Simulation summary

Calculations on GaLa5Se4 in No. 87 with r2SCAN+rVV10 yield a conventional cell volume (Z = 2) of 577.2 Å³.
With PBEsol, we obtain for Pd3CdMgSi in No. 160 a conventional cell volume (hexagonal axes) of 285.9 Å³ and a number of formula units Z of 3.
Calculations on SnZrS3Se in No. 156 with optB88-vdW yield a conventional cell volume of 145.2 Å³ and a number of formula units Z of 1.
With r2SCAN+rVV10, we obtain for Cs2CuS2H in No. 12 a conventional cell volume of 670.6 Å³ and a number of atoms in the cell of 24.
With r2SCAN, we obtain for HfTi3N4 in Pmmm a conventional cell volume of 80.92 Å³ and a number of formula units Z of 1.
Calculations on NbGaBi in Cc with PET-OMat-S (machine-learned potential) yield a conventional cell volume of 530.4 Å³ and a number of formula units Z of 8.
With RPBE, we obtain for cubic lithium sulphide a conventional cell volume of 193.6 Å³ and a number of atoms in the cell of 12.
With MACE-MPA-0 (machine-learned potential), we obtain for Ca2MgOsO6 in Fm-3m a conventional cell volume of 484.8 Å³ and a number of formula units Z of 4.
Calculations on BaAg3In3 in Pmmn with r2SCAN yield a conventional cell volume of 345.2 Å³ and a number of formula units Z of 2.
With PBEsol, we obtain for InMnGdO4 in No. 107 a conventional cell volume (14 atoms) of 173.7 Å³.
With HSE06, we obtain for HfSiCSn in No. 160 a conventional cell volume (hexagonal axes) of 224.9 Å³ and a number of formula units Z of 3.
Calculations on SnIrY in No. 62 with r2SCAN yield a conventional cell volume of 254.4 Å³, a number of formula units Z of 4 and a volume per atom of 21.20 Å³.
Calculations on Ni3Co2Ti4ScLi3Ge5 in No. 5 with r2SCAN+rVV10 yield a conventional cell volume (Z = 2) of 476.6 Å³ and a volume per atom of 13.24 Å³.
With PET-OMat-S (machine-learned potential), we obtain for PdNiGe2 in No. 11 a conventional cell volume of 117.8 Å³ and a number of formula units Z of 2.
With rev-vdW-DF2, we obtain for Mo3WTe8 in No. 25 a conventional cell volume of 304.6 Å³, a number of formula units Z of 1 and a volume per atom of 25.38 Å³.
With RPBE+D3, we obtain for selenium in No. 152 (remark: doubtful: it relaxed to a cell whose proportions differ from the given one's by over 8%) a conventional cell volume (3 atoms) of 83.27 Å³.